First-principles data

ZnAu in P-3m1, no. 164, 3 + 3 superlattice | optB88-vdW | DOS near E$_{F}$ (about ±0.4 eV) 0.309 states/eV per atom
Ba$_{6}$O$_{5}$F in C2/m, no. 12 | DFT-r2SCAN | 5d-projected local density of states at the Fermi level per eV per barium atom 0.35 | 2p-projected local density of states at the Fermi level per eV per oxygen atom 0.012 | 2p-projected local density of states at the Fermi level per eV per fluorine atom 0.007
NbZrCN in Pmm2, no. 25 | DFT-PBEsol | K$_{0}$ 286 GPa
K$_{6}$HgS$_{4}$ in P6$_{3}$mc, no. 186 | r²SCAN+rVV10 | shear elastic modulus 10.6 GPa | E-modulus 27.8 GPa | Poisson's ratio 0.31 | calculated density 2.87 g cm⁻³ | hydrostatic bulk modulus 24.2 GPa | A$_{U}$ 0.18
Na$_{2}$AuSn$_{3}$ in P6$_{3}$/mmc, no. 194 | DFT-r2SCAN | imaginary part of the interband dielectric function at 0.5 eV 16 | imaginary part of the interband dielectric function at 0.75 eV 13 | imaginary part of the interband dielectric function at 1 eV 12 | imaginary part of the interband dielectric function at 1.25 eV 16 | imaginary part of the interband dielectric function at 1.5 eV 19 | imaginary part of the interband dielectric function at 2 eV 31
Zn$_{3}$Si$_{3}$WO$_{12}$ in R3, no. 146, B on the Si site, 1 in 6 | DFT-PBEsol | net spin magnetic moment per cell 1 μB | highest spin magnetic moment among all atomic sites 0.453 μB
C$_{15}$H$_{14}$O$_{4}$ in P-1, no. 2 | r²SCAN+rVV10 | effective hole mass 18° away from the [1−10] direction 18 mₑ
Cmcm YGe (010) deposited on Fm-3m K$_{2}$O (111) | r²SCAN+rVV10 with HSE06 band edges (remark: this method failed a lab check: a barrier's change between two metals on one substrate) | electron Schottky barrier 0.703 eV | hole Schottky barrier 2.51 eV
K$_{3}$HfS$_{3}$ in C2/m, no. 12 | r²SCAN+rVV10 | density-of-states mass of conduction electrons 1.6 mₑ | effective conduction band density of states (300 K) 4.9e+19 per cm³ | splitting between the lowest and second-lowest conduction bands 0.27 eV | hole mass 0.90 mₑ | m*$_{DOS}$,h 2.6 mₑ | effective density of states in the valence band at 300 K 1.1e+20 per cm³
Mn$_{4}$GaAl$_{5}$ in C2/m, no. 12 | DFT-r2SCAN | K$_{0}$ 92 GPa
Tl$_{2}$CuVCl$_{6}$ in P-3m1, no. 164 | r²SCAN+U+rVV10 | width of the fully spin-polarized energy window below the VBM 0.11 eV | CBM offset between the two spin channels 1.36 eV
CaIn2Sn6 in C2/m | DFT-r2SCAN | Bader partial charge averaged over Ca sites 1.36 e | Bader partial charge averaged over In sites 0.02 e | Bader partial charge averaged over Sn sites -0.23 e